Simulation summary

Task: estimate the r2SCAN+rVV10 result for ZrNF (R-3m).
Answer: total magnetization 0.00 μB per formula unit